Calculated properties

## BaY3H6 (P4mm)
r²SCAN results
magnetization M: 0.0 Bohr magnetons per atom

## CdInCl3 (Pnma)
HSE06+D3 results
magnetization M: 0.0 Bohr magnetons per atom

## ordered NaI0.75Br0.25 (Pm-3m)
r2SCAN+rVV10 results
magnetization M: 0.0 Bohr magnetons per atom

## Fe2SeS3 (Pc)
r2SCAN+rVV10 results
magnetization M: 0.0 Bohr magnetons per atom

## AgBi(CO3)2 (R-3)
r²SCAN results
magnetization M: 0.0 Bohr magnetons per atom

## ErAuPb (F-43m)
r²SCAN results
remark: 4f moments left out
magnetization M: 0.0 Bohr magnetons per atom

## Ti3GeC2 (P63/mmc)
r²SCAN results
magnetization M: 0.0 Bohr magnetons per atom

## V2Pd (Fmmm)
r²SCAN results
magnetization M: 0.0 Bohr magnetons per atom

## HfRh2Pd (P4/mmm)
PBEsol results
magnetization M: 0.0 Bohr magnetons per atom

## K2LiCoF6 (Fm-3m)
r2SCAN+rVV10 results
magnetization M: 0.0 Bohr magnetons per atom

## Na2CdS2 (Pbcn)
r2SCAN+rVV10 results
magnetization M: 0.0 Bohr magnetons per atom

## NaMgPd2 (P4/mmm)
r²SCAN results
magnetization M: 0.0 Bohr magnetons per atom

## PbFCl-type YSF
r²SCAN results
magnetization M: 0.0 Bohr magnetons per atom

## TiTa2NbCo8 (P3m1)
revTPSS results
magnetization M: 0.4 Bohr magnetons per atom

## MnHfN2 (P3m1)
r2SCAN+rVV10 results
magnetization M: 0.0 Bohr magnetons per atom

## Ti2O3F (C2/m)
r2SCAN+rVV10 results
magnetization M: 0.0 Bohr magnetons per atom

## Fe3SeO6 (R3)
rSCAN results
magnetization M: 0.4 Bohr magnetons per atom

## Li3MnN2 (Ibam)
r²SCAN results
magnetization M: 0.7 Bohr magnetons per atom

## EuCo2P2 (I4/mmm)
r²SCAN results
magnetization M: 1.6 Bohr magnetons per atom

## Ag3Au5Se2S2 (P2/m)
r2SCAN+rVV10 results
magnetization M: 0.0 Bohr magnetons per atom

## ScGa3P4 (I-42m)
r2SCAN+rVV10 results
magnetization M: 0.0 Bohr magnetons per atom

## GaAl2BC3 (P63cm)
r²SCAN results
magnetization M: 0.0 Bohr magnetons per atom

## CdGa5Te6 (Cm)
r²SCAN results
magnetization M: 0.0 Bohr magnetons per atom

## EuSiF6 (R-3)
r²SCAN results
remark: the magnetic order is undecided
magnetization M: 0.9 Bohr magnetons per atom

## RbTlSe (P21/m)
r2SCAN+rVV10 results
magnetization M: 0.0 Bohr magnetons per atom

## Zr4Rh7Ge6 (Im-3m)
r²SCAN results
magnetization M: 0.0 Bohr magnetons per atom

## Li2Pt2H3 (Pmmm)
r²SCAN results
magnetization M: 0.0 Bohr magnetons per atom

## Cr3Mn2Rh (P4/mmm)
r²SCAN results
magnetization M: 0.8 Bohr magnetons per atom

## Al2VO3(OH)3 (Pmn21)
r2SCAN+U+rVV10 results
magnetization M: 0.0 Bohr magnetons per atom

## FeGeSe2 (Aem2)
r²SCAN results
magnetization M: 0.0 Bohr magnetons per atom

## Sc2Hf2B5C (P-3m1)
r²SCAN results
magnetization M: 0.0 Bohr magnetons per atom

## LiGaBr4 (P21/c)
r2SCAN+rVV10 results
magnetization M: 0.0 Bohr magnetons per atom